Simulation summary

r2SCAN run on α-sodamide finished: average net Bader charge per Na atom = 0.85 e, average net Bader charge per N atom = -1.42 e, average net Bader charge per H atom = 0.28 e
r²SCAN+rVV10 run on BaScPt (No. 129) finished: average net Bader charge per Ba atom = 1.04 e, average net Bader charge per Sc atom = 1.48 e, average net Bader charge per Pt atom = -2.52 e
r2SCAN run on BaMg4Zn9 (No. 140) finished: average net Bader charge per Ba atom = 1.17 e, average net Bader charge per Mg atom = 1.51 e, average net Bader charge per Zn atom = -0.80 e
r2SCAN run on TiVMo14 (No. 65) finished: average net Bader charge per Ti atom = 1.20 e, average net Bader charge per V atom = 0.71 e, average net Bader charge per Mo atom = -0.14 e
r2SCAN run on CaGaGe (No. 44) finished: average net Bader charge per Ca atom = 1.37 e, average net Bader charge per Ga atom = -0.27 e, average net Bader charge per Ge atom = -1.10 e
r2SCAN run on Mn5Co3 (No. 65) finished: average net Bader charge per Mn atom = 0.29 e, average net Bader charge per Co atom = -0.49 e
r2SCAN run on Sc3CSb (No. 65) finished: average net Bader charge per Sc atom = 1.43 e, average net Bader charge per C atom = -2.37 e, average net Bader charge per Sb atom = -1.92 e
r2SCAN run on Sr2GaSn3 (Pmm2) finished: average net Bader charge per Sr atom = 1.39 e, average net Bader charge per Ga atom = -0.52 e, average net Bader charge per Sn atom = -0.75 e
r2SCAN run on NbRhSb (No. 216) finished: average net Bader charge per Nb atom = 1.24 e, average net Bader charge per Rh atom = -1.10 e, average net Bader charge per Sb atom = -0.14 e
r²SCAN+rVV10 run on C22H18O8Zn (No. 5) finished: average net Bader charge per Zn atom = 1.40 e, average net Bader charge per H atom = 0.26 e, average net Bader charge per C atom = 0.18 e, average net Bader charge per O atom = -1.26 e
r²SCAN+rVV10 run on C18H15N3O4 (No. 2) finished: average net Bader charge per C atom = 0.29 e, average net Bader charge per H atom = 0.08 e, average net Bader charge per O atom = -1.20 e, average net Bader charge per N atom = -0.54 e
r²SCAN+rVV10 run on AgPuSe2 (No. 113) finished: average net Bader charge per Ag atom = 0.27 e, average net Bader charge per Pu atom = 1.72 e, average net Bader charge per Se atom = -1.00 e
r²SCAN+rVV10 run on C23H24Cl2CoN5O2P (No. 1) finished: average net Bader charge per Cl atom = -0.71 e
r2SCAN run on Rh3Sb2Te2 (P21/c) finished: average net Bader charge per Rh atom = -0.37 e, average net Bader charge per Sb atom = 0.52 e, average net Bader charge per Te atom = 0.03 e
r2SCAN run on Y4Ru2Cu (R-3m) finished: average net Bader charge per Y atom = 1.42 e, average net Bader charge per Ru atom = -2.35 e, average net Bader charge per Cu atom = -0.99 e
r²SCAN+U run on Bi3Mn2O7 (Cm) finished: average net Bader charge per Bi atom = 1.87 e, average net Bader charge per Mn atom = 1.66 e, average net Bader charge per O atom = -1.28 e